{"formula": "BeNaAgSiSe4", "sg": "I-4, #82", "xc": "r2SCAN meta-GGA", "remark": "doubtful: the cell and its end members may not have kept one structure", "BeAg2SiSe4–BeNa2SiSe4 mixing energy (I-4 endmembers as reference) [meV/atom]": 21.41}